According to SevenNet-l3i5 (machine-learned potential), Sc2Pd3Pt (#166) (lattice parameters set to Sc2Co3Pt values) (remark: without LO-TO splitting) has a highest zone-center phonon of 483 cm-1.